Computed values

BaAg2SeS in I4cm was studied in r2SCAN+rVV10, where its spontaneous polarization equals 29.4 μC cm⁻², its ferroelectric switching barrier (upper bound) equals 45.3 meV per atom, its upper bound on the polar well depth equals 45.3 meV per atom, its upper bound on the ideal switching field equals 15.6 MV/cm and its total-energy difference E(nonpolar reference) − E(polar) equals 45.3 meV per atom. Within DFT-r2SCAN, K2(H6TeO6)(SeO4) in C2/c is found to have a spontaneous polarization of 0.0 μC cm⁻². Measurements on Bi2WO6 (Pca21) find a spontaneous polarisation of 42 μC/cm². Bi2WO6 in Aea2 was studied in DFT-r2SCAN, where its spontaneous polarization equals 73.3 μC cm⁻², its ferroelectric switching barrier (upper bound) equals 28.7 meV per atom, its upper bound on the polar well depth equals 28.7 meV per atom, its upper bound on the ideal switching field equals 7.0 MV/cm and its total-energy difference E(nonpolar reference) − E(polar) equals 28.7 meV per atom. ordered Ba0.75Ca0.25O in Amm2 was studied in DFT-r2SCAN, where its spontaneous polarization equals 19.4 μC cm⁻², its ferroelectric switching barrier (upper bound) equals 30.9 meV per atom, its upper bound on the polar well depth equals 30.9 meV per atom, its upper bound on the ideal switching field equals 19.7 MV/cm and its total-energy difference E(nonpolar reference) − E(polar) equals 30.9 meV per atom.